| Compound | Space group | System | Method | Remark | Result | experiment |
|---|---|---|---|---|---|---|
| ordered Zr2Ge0.5Si0.5 | No. 124 | - | DFT (r2SCAN) | - | E_form -0.82 eV atom⁻¹ | - |
| La2O3 | R-3c | - | DFT (r2SCAN) | - | static dielectric constant κ 21.6 | La2O3 (P-3m1): static permittivity 30 (approximate) |
| CaIr2B2 | - | film, in (010) orientation,, ≈9 Å thick, Ca → Sr substitution at the outermost Ca sites | EV93 | - | calculated band gap Eg 0.00 eV | - |
| ordered Sn1.5Si1.5Pb | No. 38 | pressure: 1 GPa | DFT (LDA) | - | lowest zone-centre optic mode frequency (negative when imaginary) 25.24 1/cm | - |
| Ag2FeSnSe4 | No. 31 | - | r²SCAN+rVV10 | - | electron density-of-states effective mass 0.22 m_e; effective DOS Nc (T = 300 K) 2.6e+18 cm^-3; spacing of the two lowest conduction bands in the spin channel of the CBM 0.38 eV; hole eff. mass 1.9 m_e; hole density-of-states effective mass 3.6 m_e; valence-band effective DOS at 300 K 1.7e+20 cm^-3 | - |
| C26H24MnN6O2S2 | No. 2 | - | r²SCAN+rVV10 | - | O quadrupolar coupling constant CQ (absolute value) 11.2 MHz; highest NQR transition frequency for O 3.32 MHz; Vzz(S) 20.7 ×10²¹ V/m²; EFG asymmetry parameter η at the S site 0.12; S quadrupolar coupling constant CQ (absolute value) 34.7 MHz; highest NQR transition frequency for S 17.4 MHz | - |
| C3H11N11O3 | No. 2 | - | r²SCAN with spin–orbit coupling | - | valence-band spin-splitting energy 0.00 meV; spin-splitting coefficient αVB 0.00 eV Å; conduction-band spin splitting Δc 0.00 meV; linear spin-splitting coefficient of the conduction band 0.00 eV Å | - |
| CaYZnAl | P4mm | - | DFT (r2SCAN) | - | ρ × λ (worst axis) 22.9 ×10⁻¹⁶ Ω m²; spin polarization P of the electric current -7 % | - |
| Ag3TcBr7 | No. 8 | - | hybrid DFT (HSE06) | - | calculated band gap Eg 1.96 eV | - |
| Cs2ZrF6 | P-3m1 | Ba on Cs's site | r²SCAN with HSE06 band edges | further charges may be stable | unpaired electron count at charge +1 0.00; unpaired electron count at charge 0 1 | - |
| Mg3FeAl8Si10O36 | C2 | - | r²SCAN+U | - | depth of the other spin channel's band edge below the valence band maximum 1.37 eV; CBM offset between the two spin channels 0.28 eV | - |
| Mo2Ge3 | No. 139 | - | optPBE-vdW | - | E_form 0.06 eV atom⁻¹ | - |
| LaCoNiAs2 | No. 129 | - | DFT (r2SCAN) | - | resistivity at 300 K with current parallel to a 29 μΩ-cm; ρc(300 K) 91 μΩ-cm | - |
| C10H6N2S3 | No. 4 | - | r²SCAN with spin–orbit coupling | - | valence-band spin-splitting energy 0.00 meV; conduction-band spin splitting Δc 2 meV | - |
| non-crystalline (SiO2)0.104(Al2O3)0.036(TeO2)0.86 | - | - | r²SCAN+rVV10 | a learned potential made the glass | ρ 5.20 g/cm³ | - |
| Y3ZnC | No. 62 | - | DFT (r2SCAN) | metallic, and in good metals electrons carry most of the heat | K/μ 1.81; longitudinal sound velocity vL 5.12 km/s; shear-wave speed cs 2.89 km/s; mean acoustic wave velocity 3.21 km/s; TD 338 K; minimum lattice thermal conductivity 0.76 W/m·K | - |
| HgZrSe2 | No. 166 | - | r²SCAN+rVV10 shifted to the HSE06 gap | - | refractive index perpendicular to the c axis at 589 nm 4.72; index of refraction along c at a wavelength of 589 nm 2.88 | - |
| AgAuGa2Se4 | No. 82 | Sn_{Ga} center (site 2 of 2), dopant: Sn, 12.5% | DFT (r2SCAN) | - | calculated ε(lowest unoccupied) − ε(highest occupied) 0.000 eV | - |
| InGa4As4Sb | Cm | (010) surface, 6.2 Å film | hybrid DFT (HSE06) | - | surface IP 5.27 eV | - |
| C2Cl3N | Cmc21 | at 3 GPa | TASK | - | calculated minimum direct band gap 5.456 eV | - |
| ZrSe2 on phosphorene | - | - | r²SCAN+rVV10 | - | interlayer binding energy 16.7 meV/Å^2; vertical distance between the layers 3.43 Å; interface dipole barrier 0.0865 eV | - |
| AlB2-type ScZn2 | - | ε_biax = -2% in the (0001) plane | DFT (LDA) | - | lowest zone-centre optic mode frequency (negative when imaginary) 126.1 1/cm | - |
| La3Ni | No. 62 | - | DFT (r2SCAN) | - | closest La–Ni contact distance 2.71 Å | - |
| Co2Sb3 | No. 167 | - | DFT (r2SCAN) | - | ρ × λ (worst axis) 26.3 ×10⁻¹⁶ Ω m²; spin polarization P of the electric current 45 % | - |
| Mn4Co3Ni | P4/mmm | - | DFT (PBEsol) | - | DOS within ~0.4 eV of EF 0.873 states/eV per atom; spin polarization near the Fermi level 51.82 %; max. atomic spin moment ms 3.138 Bohr magnetons | - |
| Mo2O4(P2O7) | No. 62 | S_{O} center, 4c site (0.05, 0.25, 0.08), most favorable growth conditions for this defect | r²SCAN with HSE06 band edges | - | defect formation energy of the +4 charge state for EF at the valence band edge -4.54 eV; defect formation energy of the +3 charge state for EF at the valence band edge -2.77 eV; defect formation energy of the +1 charge state for EF at the valence band edge 1.17 eV; defect formation energy of the 0 charge state for EF at the valence band edge 2.86 eV | - |
| AlTiO3 | No. 1 | - | r²SCAN+U | - | convex hull distance ΔE_hull 33 meV per atom; mass density 4.23 g/cm³ | - |
| YPdAg2 | No. 139 | - | r²SCAN, with independent particles | - | k (film, λ = 365 nm) 2.60; 365 nm refractive index (RI) of the film 2.37 | - |
| C10H10N4O2S2 | No. 2 | - | r²SCAN+rVV10 shifted to the HSE06 gap | - | long-wavelength index of refraction 1.79; high-frequency dielectric constant ε∞ 3.20; optical constant n at 589 nm 1.83; optical anisotropy Δn in the long-wavelength limit 0.183; optical birefringence at 589 nm 0.205; Vd 25 | - |
| ordered Mg0.25Zn0.5Cd0.25Te0.5Se0.5 | No. 6 | - | MS2 | doubtful: it includes the strain energy of another functional's geometry | E_form -0.65 eV atom⁻¹ | - |
| HoIrSn | No. 189 | - | DFT (r2SCAN) | - | SC gap with 4f magnetism ignored 0.46 meV; spread in the superconducting gap Δ (no 4f moments) 71 %; superconducting penetration depth λL (4f moments omitted) 74 nm; SC coherence length (4f electrons treated as nonmagnetic) 97 nm; electronic specific heat coefficient γ including electron-phonon enhancement 8.9 mJ/(K² mol of formula units); density of states at the Fermi level for both spins 0.73 per eV per atom | - |
| TiW | No. 12 | - | DFT (r2SCAN) | - | incompressibility 182 GPa | - |